Computed values

We ran MEAM (force field) on MnCo8 [I4/mmm] and found that its bulk modulus is 192 GPa.

When K2S(110) (Fm-3m) deposited on SiO2(10-10) (P3_221) is calculated with r2SCAN+rVV10, the shortest interatomic distance across the interface is 2.04 Å and the potential step due to the interface dipole is -3.08 eV.

When Rb3MnBr7 [P4/mbm, no. 127] is calculated with r2SCAN+U+rVV10, the volume per atom is 33.4 Å³ per atom.

When ordered AgTlS1.5Te0.25Se0.25 [P1, no. 1] (+1.2% strain applied along the [001] axis) is calculated with r²SCAN, the volume per atom is 27.2 Å³ per atom.

We ran r²SCAN on CaAl5P3 [Pm, no. 6] and found that its net spin moment is 0.00 μB per atom.

When germanium vacancy diffusion in ordered GeSe0.25S0.75 [P-1, no. 2] (ion charge: 2, path: the easiest) is calculated with HSE06 on a learned potential's paths, the migration energy barrier is 0.73 eV.

We ran r²SCAN on Sc3O2S2 [C2/m, no. 12] and found that its real part of the dielectric function at 633 nm is 1.9 and its imaginary part of the dielectric constant at a wavelength of 633 nm is 2.0.

When 15R-ZnS [R3m, no. 160] is calculated with r²SCAN (remark: signs depend on the cell's orientation), the r33 (electronic contribution) is -1.52 pm/V, the r13 (electronic contribution) is 0.64 pm/V, the r51 (electronic contribution) is 0.63 pm/V and the r22 (electronic contribution) is -0.22 pm/V.

When Ca2Pd4ZnSi3 [P-4m2, no. 115] is calculated with r²SCAN, the palladium 4d occupation number per atom is 9.4, the normalized first moment of the occupied Pd 4d projected density of states about E_F is -3.92 eV, the zinc 3d occupation number per atom is 10, the normalized first moment of the occupied Zn 3d projected density of states about E_F is -7.56 eV, the silicon 3p occupation number per atom is 3.2 and the normalized first moment of the occupied Si 3p projected density of states about E_F is -3.25 eV.

We ran r²SCAN on Pu3Co [Cmcm, no. 63] and found that its plutonium 6d occupation number per atom is 2.3, its normalized first moment of the occupied Pu 6d projected density of states about E_F is -1.91 eV, its plutonium 5f occupation number per atom is 5.3, its normalized first moment of the occupied Pu 5f projected density of states about E_F is -1.22 eV, its cobalt 3d occupation number per atom is 7.7 and its normalized first moment of the occupied Co 3d projected density of states about E_F is -2.39 eV.

We ran the study of doping limits (r2SCAN, against HSE06's band edges) on PbBiO(AsO4) [C2/m, no. 12] and found that its n-type doping limit below the CBM is 1.30 eV and its p-type pinning energy relative to the VBM is 2.04 eV.

When Mn3Co [P4/mmm] is calculated with r²SCAN (remark: metallic, and in good metals electrons carry most of the heat), the bulk-to-shear modulus ratio is 1.46, the v_l is 5.29 km s⁻¹, the shear wave velocity is 3.17 km s⁻¹, the average sound velocity is 3.50 km s⁻¹, the Debye temperature θ_D is 444 K and the minimum lattice thermal conductivity is 1.2 W/(m·K).

We ran r²SCAN on KGdP4O12 [C2/c, no. 15] (300 K) and found that its a-axis κ_ph within one 100 nm crystallite is 1.2 W/(m·K), its intragrain lattice thermal conductivity along b for a grain size of 100 nm is 1.0 W/(m·K) and its c-axis lattice thermal conductivity of a single 100 nm grain is 1.0 W/(m·K).

We ran r2SCAN+U on Li4NiOsO6 [C2, no. 5] and found that its E_above_hull is 4 meV per atom, its mass density is 5.83 g/cm^3 and its DFT+SOC formation energy is -1.798 eV/atom.

When Al5N4As [I-4m2, no. 119] is calculated with DFT-LDA, the volume per atom is 11.9 Å³ per atom.

When CSiGe2 [Pmm2, no. 25] is calculated with HSE, the E_form is 0.46 eV/atom.

When Sr2CaAuN [P4/mmm, no. 123] is calculated with r2SCAN+rVV10, the Fermi-level density of states g(E_F) in the presence of SOC is 0.44 per eV per atom.

When Sr2MgO2Cl2 [I4/mmm, no. 139] is calculated with r2SCAN shifted to the HSE06 gap, the static index of refraction (electronic only) is 1.78, the electronic dielectric constant is 3.18, the real part of the complex refractive index at 589 nm is 1.80, the zero-frequency electronic birefringence Δn(0) is 0.046, the birefringence (λ = 589 nm) is 0.050 and the Abbe number is 50.

When BeAg2TiS4 [I-42m, no. 121] is calculated with GGA-PBEsol (remark: doubtful), the low-frequency dielectric constant is 12.5.

We ran r²SCAN on W2B3 [Imm2] and found that its shear modulus of elasticity is 241 GPa, its E is 586 GPa, its ν is 0.21, its mass density is 13.7 g/cm^3, its bulk modulus −V(∂P/∂V) is 342 GPa and its A^U is 0.06.

We ran r2SCAN with HSE06 band edges on an AlSi3 gate electrode on amorphous HfO2 (remark: a learned potential made the glass; doubtful) and found that its Schottky barrier height for holes is 4.437 eV.

When BaSnTe2F [P4/nmm, no. 129] is calculated with r2SCAN+rVV10, the electric field gradient V_zz at Ba is 5.19 ×10²¹ V/m², the quadrupole asymmetry parameter for barium is 0.00, the abs(C_Q) for Ba is 29.6 MHz, the highest nuclear quadrupole resonance frequency of barium is 14.8 MHz, the electric field gradient V_zz at Sn is -15.8 ×10²¹ V/m² and the quadrupole asymmetry parameter for tin is 0.00.

When a neodymium dopant on a cadmium site in ordered Mg0.4Cd0.2Zn0.4Te [I-4m2, no. 119] is calculated with HSE (remark: 4f levels left out), the donor level (+1/0) above E_v is 2.20 eV, the donor level (+1/0) below E_c is 0.13 eV, the acceptor level (0/-1) above E_v is 2.29 eV and the acceptor level (0/-1) below E_c is 0.03 eV.

When ZrSnO4 [Cmmm, no. 65] is calculated with r2SCAN+SOC, the energy separation of the spin-split valence bands is 0.00 meV, the linear spin-splitting coefficient for holes is 0.00 eV Å, the conduction band spin-splitting energy is 0.00 meV and the SOC-induced spin-splitting parameter α (conduction band) is 0.00 eV Å.